Sr2LuBiO6 (P2_1/c) by DFT (PBEsol) → cell volume (20 atoms) 287.4 Å³